Computed values

Crystal & Space group & System & Functional & Remark & Result \\
\hline
SrZn2O3 & Immm & electrons & HSE06 with spin–orbit coupling & - & thermopower S with 1e+18 carriers/cm³ at 600 K -433 μV K⁻¹; thermopower S with 1e+19 carriers/cm³ at 600 K -240 μV K⁻¹; thermopower S with 1e+20 carriers/cm³ at 600 K -85 μV K⁻¹ \\
cubic K2SiF6 & Fm-3m & electrons & HSE06 with spin–orbit coupling & - & thermopower S with 1e+18 carriers/cm³ at 600 K -509 μV K⁻¹; thermopower S with 1e+19 carriers/cm³ at 600 K -312 μV K⁻¹; thermopower S with 1e+20 carriers/cm³ at 600 K -135 μV K⁻¹ \\
CaMgNiH4 & P213 & holes & r²SCAN with spin–orbit coupling & - & thermopower S with 1e+18 carriers/cm³ at 600 K 807 μV K⁻¹; thermopower S with 1e+19 carriers/cm³ at 600 K 608 μV K⁻¹; thermopower S with 1e+20 carriers/cm³ at 600 K 410 μV K⁻¹; thermopower S with 1e+21 carriers/cm³ at 600 K 212 μV K⁻¹ \\
magnesium cyanamide & #166 & holes & r²SCAN with spin–orbit coupling & - & thermopower S with 1e+18 carriers/cm³ at 600 K 737 μV K⁻¹; thermopower S with 1e+19 carriers/cm³ at 600 K 539 μV K⁻¹; thermopower S with 1e+20 carriers/cm³ at 600 K 342 μV K⁻¹; thermopower S with 1e+21 carriers/cm³ at 600 K 160 μV K⁻¹ \\
CaCl2 & P42/mnm & holes & HSE06 with spin–orbit coupling & - & thermopower S with 1e+18 carriers/cm³ at 600 K 688 μV K⁻¹; thermopower S with 1e+19 carriers/cm³ at 600 K 491 μV K⁻¹; thermopower S with 1e+20 carriers/cm³ at 600 K 297 μV K⁻¹; thermopower S with 1e+21 carriers/cm³ at 600 K 138 μV K⁻¹ \\
O9V2Zn4 & #4 & holes & r²SCAN with spin–orbit coupling & - & thermopower S with 1e+18 carriers/cm³ at 600 K 739 μV K⁻¹; thermopower S with 1e+19 carriers/cm³ at 600 K 540 μV K⁻¹; thermopower S with 1e+20 carriers/cm³ at 600 K 342 μV K⁻¹; thermopower S with 1e+21 carriers/cm³ at 600 K 142 μV K⁻¹ \\
Sr2(NO3)(OH)3 & P-62m & holes & HSE06 with spin–orbit coupling & The holes are so heavy that they may hop rather than move in bands, which the calculation assumes & thermopower S with 1e+18 carriers/cm³ at 600 K 860 μV K⁻¹; thermopower S with 1e+19 carriers/cm³ at 600 K 661 μV K⁻¹; thermopower S with 1e+20 carriers/cm³ at 600 K 463 μV K⁻¹; thermopower S with 1e+21 carriers/cm³ at 600 K 266 μV K⁻¹ \\
FP5Sr8 & #82 & electrons & r²SCAN with spin–orbit coupling & - & thermopower S with 1e+18 carriers/cm³ at 600 K -488 μV K⁻¹; thermopower S with 1e+19 carriers/cm³ at 600 K -294 μV K⁻¹; thermopower S with 1e+20 carriers/cm³ at 600 K -130 μV K⁻¹; thermopower S with 1e+21 carriers/cm³ at 600 K -35 μV K⁻¹ \\
C2H5KN3O4PS & #2 & holes & r²SCAN with spin–orbit coupling & The holes are so heavy that they may hop rather than move in bands, which the calculation assumes & thermopower S with 1e+18 carriers/cm³ at 600 K 794 μV K⁻¹; thermopower S with 1e+19 carriers/cm³ at 600 K 596 μV K⁻¹; thermopower S with 1e+20 carriers/cm³ at 600 K 397 μV K⁻¹; thermopower S with 1e+21 carriers/cm³ at 600 K 194 μV K⁻¹ \\
K2HgO2 & I4/mmm & holes & r²SCAN with spin–orbit coupling & - & thermopower S with 1e+18 carriers/cm³ at 600 K 772 μV K⁻¹; thermopower S with 1e+19 carriers/cm³ at 600 K 574 μV K⁻¹; thermopower S with 1e+20 carriers/cm³ at 600 K 377 μV K⁻¹; thermopower S with 1e+21 carriers/cm³ at 600 K 193 μV K⁻¹ \\
AuKS & #63 & holes & r²SCAN with spin–orbit coupling & - & thermopower S with 1e+18 carriers/cm³ at 600 K 687 μV K⁻¹; thermopower S with 1e+19 carriers/cm³ at 600 K 489 μV K⁻¹; thermopower S with 1e+20 carriers/cm³ at 600 K 300 μV K⁻¹; thermopower S with 1e+21 carriers/cm³ at 600 K 142 μV K⁻¹ \\
CdCl4Na2 & #55 & electrons & r²SCAN with spin–orbit coupling & - & thermopower S with 1e+18 carriers/cm³ at 600 K -478 μV K⁻¹; thermopower S with 1e+19 carriers/cm³ at 600 K -283 μV K⁻¹; thermopower S with 1e+20 carriers/cm³ at 600 K -114 μV K⁻¹ \\
dipotassium sodium hexafluoroaluminate & #225 & electrons & r²SCAN with spin–orbit coupling & - & thermopower S with 1e+18 carriers/cm³ at 600 K -503 μV K⁻¹; thermopower S with 1e+19 carriers/cm³ at 600 K -308 μV K⁻¹; thermopower S with 1e+20 carriers/cm³ at 600 K -131 μV K⁻¹ \\
BiCu2AlSe4 & I-42m & holes & r²SCAN with spin–orbit coupling & The undoped crystal's own electrons and holes change the coefficient by 10 μV/K or more up to 10¹⁹ per cm³ at 300 K, up to 10²⁰ at 600 K and up to 10²⁰ at 900 K, and the second set's often at heavier doping and lower temperature too. Those values hang on the gap, and on giving electrons and holes the same relaxation time. r2SCAN usually makes a gap too narrow. HSE06 gives these bands a gap of 0.38 eV & thermopower S with 1e+18 carriers/cm³ at 600 K 66 μV K⁻¹; thermopower S with 1e+19 carriers/cm³ at 600 K 95 μV K⁻¹; thermopower S with 1e+20 carriers/cm³ at 600 K 220 μV K⁻¹; thermopower S with 1e+21 carriers/cm³ at 600 K 114 μV K⁻¹ \\
strontium hexafluorogermanate & #225 & electrons & HSE06 with spin–orbit coupling & - & thermopower S with 1e+18 carriers/cm³ at 600 K -521 μV K⁻¹; thermopower S with 1e+19 carriers/cm³ at 600 K -324 μV K⁻¹; thermopower S with 1e+20 carriers/cm³ at 600 K -144 μV K⁻¹ \\
Ba3Si6O12N2 & P-3 & electrons & HSE06 with spin–orbit coupling & - & thermopower S with 1e+18 carriers/cm³ at 600 K -491 μV K⁻¹; thermopower S with 1e+19 carriers/cm³ at 600 K -296 μV K⁻¹; thermopower S with 1e+20 carriers/cm³ at 600 K -123 μV K⁻¹ \\
S3Tl2Zr & #11 & holes & HSE06 with spin–orbit coupling & - & thermopower S with 1e+18 carriers/cm³ at 600 K 500 μV K⁻¹; thermopower S with 1e+19 carriers/cm³ at 600 K 304 μV K⁻¹; thermopower S with 1e+20 carriers/cm³ at 600 K 128 μV K⁻¹; thermopower S with 1e+21 carriers/cm³ at 600 K 42 μV K⁻¹ \\
BiLiO4Pd2 & #129 & holes & r²SCAN with spin–orbit coupling & The undoped crystal's own electrons and holes change the coefficient by 10 μV/K or more up to 10¹⁸ per cm³ at 600 K and up to 10¹⁹ at 900 K, and the second set's often at heavier doping and lower temperature too. Those values, of which some even have their sign reversed, hang on the gap, and on giving electrons and holes the same relaxation time. r2SCAN usually makes a gap too narrow. HSE06 gives these bands a gap of 1.66 eV & thermopower S with 1e+18 carriers/cm³ at 600 K 487 μV K⁻¹; thermopower S with 1e+19 carriers/cm³ at 600 K 376 μV K⁻¹; thermopower S with 1e+20 carriers/cm³ at 600 K 191 μV K⁻¹; thermopower S with 1e+21 carriers/cm³ at 600 K 72 μV K⁻¹ \\
Ca3GeO & Pnma & electrons & r²SCAN with spin–orbit coupling & The undoped crystal's own electrons and holes change the coefficient by 10 μV/K or more up to 10¹⁸ per cm³ at 600 K and up to 10¹⁹ at 900 K, and the second set's often at heavier doping and lower temperature too. Those values hang on the gap, and on giving electrons and holes the same relaxation time. r2SCAN usually makes a gap too narrow. HSE06 gives these bands a gap of 0.65 eV & thermopower S with 1e+18 carriers/cm³ at 600 K -335 μV K⁻¹; thermopower S with 1e+19 carriers/cm³ at 600 K -274 μV K⁻¹; thermopower S with 1e+20 carriers/cm³ at 600 K -119 μV K⁻¹; thermopower S with 1e+21 carriers/cm³ at 600 K -42 μV K⁻¹ \\
BeNaSb & #194 & electrons & HSE06 with spin–orbit coupling & - & thermopower S with 1e+18 carriers/cm³ at 600 K -674 μV K⁻¹; thermopower S with 1e+19 carriers/cm³ at 600 K -476 μV K⁻¹; thermopower S with 1e+20 carriers/cm³ at 600 K -282 μV K⁻¹; thermopower S with 1e+21 carriers/cm³ at 600 K -120 μV K⁻¹ \\
Na2SiO2(OH)2·4H2O & P-1 & electrons & HSE06 with spin–orbit coupling & - & thermopower S with 1e+18 carriers/cm³ at 600 K -499 μV K⁻¹; thermopower S with 1e+19 carriers/cm³ at 600 K -303 μV K⁻¹; thermopower S with 1e+20 carriers/cm³ at 600 K -127 μV K⁻¹ \\
monoclinic rubidium dihydrogen phosphate & #11 & holes & r²SCAN with spin–orbit coupling & The holes are so heavy that they may hop rather than move in bands, which the calculation assumes & thermopower S with 1e+18 carriers/cm³ at 600 K 774 μV K⁻¹; thermopower S with 1e+19 carriers/cm³ at 600 K 576 μV K⁻¹; thermopower S with 1e+20 carriers/cm³ at 600 K 378 μV K⁻¹; thermopower S with 1e+21 carriers/cm³ at 600 K 182 μV K⁻¹ \\
CaSiZn & #194 & holes & HSE06 with spin–orbit coupling & - & thermopower S with 1e+18 carriers/cm³ at 600 K -21 μV K⁻¹; thermopower S with 1e+19 carriers/cm³ at 600 K -18 μV K⁻¹ \\
AsMg3N & #127 & electrons & HSE06 with spin–orbit coupling & - & thermopower S with 1e+18 carriers/cm³ at 600 K -574 μV K⁻¹; thermopower S with 1e+19 carriers/cm³ at 600 K -378 μV K⁻¹; thermopower S with 1e+20 carriers/cm³ at 600 K -195 μV K⁻¹; thermopower S with 1e+21 carriers/cm³ at 600 K -66 μV K⁻¹ \\
PSnSr & #129 & holes & r²SCAN with spin–orbit coupling & The undoped crystal's own electrons and holes change the coefficient by 10 μV/K or more up to 10²¹ per cm³ at 300 K, up to 10²¹ at 600 K and up to 10²¹ at 900 K, and the second set's often at heavier doping and lower temperature too. Those values, of which some even have their sign reversed, hang on the overlap, and on giving electrons and holes the same relaxation time. r2SCAN can close a real gap. HSE06 gives these bands no gap & thermopower S with 1e+18 carriers/cm³ at 600 K -6 μV K⁻¹; thermopower S with 1e+19 carriers/cm³ at 600 K -6 μV K⁻¹; thermopower S with 1e+21 carriers/cm³ at 600 K -9 μV K⁻¹ \\
zincblende zinc sulfide & - & holes & r²SCAN with spin–orbit coupling & - & thermopower S with 1e+18 carriers/cm³ at 600 K 686 μV K⁻¹; thermopower S with 1e+19 carriers/cm³ at 600 K 488 μV K⁻¹; thermopower S with 1e+20 carriers/cm³ at 600 K 293 μV K⁻¹; thermopower S with 1e+21 carriers/cm³ at 600 K 120 μV K⁻¹ \\
CuInZrSe3 & Cmcm & electrons & r²SCAN with spin–orbit coupling & The undoped crystal's own electrons and holes change the coefficient by 10 μV/K or more up to 10¹⁹ per cm³ at 600 K and up to 10²⁰ at 900 K, and the second set's often at heavier doping and lower temperature too. Those values hang on the gap, and on giving electrons and holes the same relaxation time. r2SCAN usually makes a gap too narrow. HSE06 gives these bands a gap of 0.78 eV & thermopower S with 1e+18 carriers/cm³ at 600 K -185 μV K⁻¹; thermopower S with 1e+19 carriers/cm³ at 600 K -435 μV K⁻¹; thermopower S with 1e+20 carriers/cm³ at 600 K -265 μV K⁻¹; thermopower S with 1e+21 carriers/cm³ at 600 K -81 μV K⁻¹ \\
Ag3Se3Y & #148 & holes & HSE06 with spin–orbit coupling & - & thermopower S with 1e+18 carriers/cm³ at 600 K 636 μV K⁻¹; thermopower S with 1e+19 carriers/cm³ at 600 K 440 μV K⁻¹; thermopower S with 1e+20 carriers/cm³ at 600 K 254 μV K⁻¹; thermopower S with 1e+21 carriers/cm³ at 600 K 89 μV K⁻¹ \\
BaGa4O7 & #15 & electrons & r²SCAN with spin–orbit coupling & - & thermopower S with 1e+18 carriers/cm³ at 600 K -458 μV K⁻¹; thermopower S with 1e+19 carriers/cm³ at 600 K -264 μV K⁻¹; thermopower S with 1e+20 carriers/cm³ at 600 K -100 μV K⁻¹ \\
silver gallium telluride & #115 & electrons & HSE06 with spin–orbit coupling & - & thermopower S with 1e+18 carriers/cm³ at 600 K -306 μV K⁻¹; thermopower S with 1e+19 carriers/cm³ at 600 K -190 μV K⁻¹; thermopower S with 1e+20 carriers/cm³ at 600 K -98 μV K⁻¹ \\
4H-aluminum nitride & - & holes & HSE06 with spin–orbit coupling & - & thermopower S with 1e+18 carriers/cm³ at 600 K 730 μV K⁻¹; thermopower S with 1e+19 carriers/cm³ at 600 K 532 μV K⁻¹; thermopower S with 1e+20 carriers/cm³ at 600 K 340 μV K⁻¹; thermopower S with 1e+21 carriers/cm³ at 600 K 178 μV K⁻¹ \\
CaLa4Cu6S10 & P-1 & holes & r²SCAN with spin–orbit coupling & - & thermopower S with 1e+18 carriers/cm³ at 600 K 637 μV K⁻¹; thermopower S with 1e+19 carriers/cm³ at 600 K 440 μV K⁻¹; thermopower S with 1e+20 carriers/cm³ at 600 K 252 μV K⁻¹; thermopower S with 1e+21 carriers/cm³ at 600 K 97 μV K⁻¹ \\